DFT results

## rhombohedral ordered In0.5Al0.5O [R-3m, rhombohedral], at 600 K
DFT (r2SCAN) results
remark: These force constants put the top of the spectrum at 704 cm⁻¹, where frozen waves give 798, so the fit is doubtful
cubic forces at classical thermal displacements percent of harmonic: 19
four phonon percent of heat carrying phonons scattering: 17
tunnelling percent of conductivity: 2

## trigonal Ag2FeInO4 [P-3m1, trigonal], at 600 K
r2SCAN+U results
cubic forces at classical thermal displacements percent of harmonic: 25
four phonon percent of heat carrying phonons scattering: 23
tunnelling percent of conductivity: 5

## orthorhombic Co3O12P3Sr [Imma, orthorhombic], at 300 K
r2SCAN+U results
cubic forces at classical thermal displacements percent of harmonic: 14
four phonon percent of heat carrying phonons scattering: 5
tunnelling percent of conductivity: 9

## tetragonal F2V [P4_2/mnm, tetragonal], at 300 K
r2SCAN+U results
cubic forces at classical thermal displacements percent of harmonic: 21
four phonon percent of heat carrying phonons scattering: 13
tunnelling percent of conductivity: 2

## triclinic CaFe2O14P4 [P-1, triclinic], at 300 K
r2SCAN+U results
cubic forces at classical thermal displacements percent of harmonic: 13
four phonon percent of heat carrying phonons scattering: 16
tunnelling percent of conductivity: 19

## tetragonal F6Ni2Pd [P4_2/mnm, tetragonal], at 300 K
r2SCAN+U results
cubic forces at classical thermal displacements percent of harmonic: 21
four phonon percent of heat carrying phonons scattering: 9
tunnelling percent of conductivity: 5

## monoclinic ErO4Ta [C2/c, monoclinic], at 600 K
DFT (r2SCAN) results
cubic forces at classical thermal displacements percent of harmonic: 20
four phonon percent of heat carrying phonons scattering: 10
tunnelling percent of conductivity: 18

## WC-type MoN [P-6m2, hexagonal], at 300 K
DFT (r2SCAN) results
cubic forces at classical thermal displacements percent of harmonic: 18
four phonon percent of heat carrying phonons scattering: 2
tunnelling percent of conductivity: 1

## tetragonal CuGaGeTe4 [I-4, tetragonal], at 300 K
r2SCAN+rVV10 results
cubic forces at classical thermal displacements percent of harmonic: 19
four phonon percent of heat carrying phonons scattering: 8
tunnelling percent of conductivity: 1

## orthorhombic HfHo2S5 [Pnma, orthorhombic], at 600 K
DFT (r2SCAN) results
cubic forces at classical thermal displacements percent of harmonic: 22
four phonon percent of heat carrying phonons scattering: 7
tunnelling percent of conductivity: 20

## Tm(OH)2Cl [P21/m], at 300 K
r2SCAN+rVV10 results
cubic forces at classical thermal displacements percent of harmonic: 17

## cubic Ca8N4Se [F-43m, cubic], at 300 K
DFT (r2SCAN) results
cubic forces at classical thermal displacements percent of harmonic: 20
four phonon percent of heat carrying phonons scattering: 6
tunnelling percent of conductivity: 17

## orthorhombic O2SrZn [Pnma, orthorhombic], at 300 K
DFT (r2SCAN) results
cubic forces at classical thermal displacements percent of harmonic: 21
four phonon percent of heat carrying phonons scattering: 6
tunnelling percent of conductivity: 6

## monoclinic C4H8Cl2CoO2 [C2/c, monoclinic], at 300 K
r2SCAN+rVV10 results
cubic forces at classical thermal displacements percent of harmonic: 12

## SrFe3(P2O7)2 [P21/c], at 600 K
r2SCAN+U results
cubic forces at classical thermal displacements percent of harmonic: 19
four phonon percent of heat carrying phonons scattering: 12
tunnelling percent of conductivity: 36

## trigonal CLaN2O2Y [P3m1, trigonal], at 300 K
DFT (r2SCAN) results
cubic forces at classical thermal displacements percent of harmonic: 16
four phonon percent of heat carrying phonons scattering: 20
tunnelling percent of conductivity: 8